First-principles data

orthorhombic SiSe2 in Ibam; r2SCAN+rVV10; highest mode slope 1.7 cm-1/GPa; highest mode Gruneisen parameter 0.04; least Gruneisen parameter of modes from 50 cm-1 -0.2; bulk modulus 12 GPa